First-principles data

Crystal; Symmetry; Case; Functional; Lowest q = 0 optical phonon frequency ν_opt (minus sign if imaginary) [1/cm]
AlSnTe3; P-31m, #162; -2% (0001) biaxial strain; rVV10; 18.48